Computed values

formula, space group, functional, remark, result
HfTi3Ni3Si5, No. 6, DFT-PBEsol, -, DOS within ~0.4 eV of EF 0.671 states/eV per atom
Y2CuB4O10, No. 14, r²SCAN+U, -, mean Y Bader volume 12.0 Å^3; mean Cu Bader volume 9.0 Å^3; mean B Bader volume 1.2 Å^3; mean O Bader volume 11.7 Å^3
NiIn2GeO6, No. 146, r²SCAN+U, -, modulus of rigidity (G) 82.3 GPa; E-modulus 214 GPa; Poisson's ratio 0.30; volumetric mass density 6.92 g/cm³; B 174 GPa; A^U 0.22
La2Rh4Sb3As, No. 115, DFT-r2SCAN, -, volumetric mass density 8.90 g/cm³
RhCu4, I4/mmm, PET-MAD-S 1.6 (machine-learned potential), -, lowest optical phonon frequency at Γ (imaginary shown as negative) 102.6 cm-1
FeCuSb, No. 129, DFT-r2SCAN, -, u_rms of Fe along c at 298 K 0.072 Å; √⟨u_⊥c²⟩ of Fe at 298 K 0.090 Å; u_rms of Cu along c at 298 K 0.096 Å; √⟨u_⊥c²⟩ of Cu at 298 K 0.096 Å; u_rms of Sb along c at 298 K 0.076 Å; √⟨u_⊥c²⟩ of Sb at 298 K 0.082 Å
Mg2ZrIr3, No. 65, DFT-r2SCAN, "metallic, and in good metals electrons carry most of the heat", B/G 1.98; longitudinal sound velocity 4.83 km s⁻¹; transverse sound velocity 2.65 km s⁻¹; average speed of sound 2.96 km s⁻¹; TD 351 K; minimum phonon thermal conductivity 0.90 W/m-K
Ca2Ag2MnNi7, No. 6, MS-PBEl, -, DOS within ~0.4 eV of EF 0.928 states/eV per atom; degree of spin polarisation around EF -31.28 %; largest local magnetic moment (spin contribution) 3.785 Bohr magnetons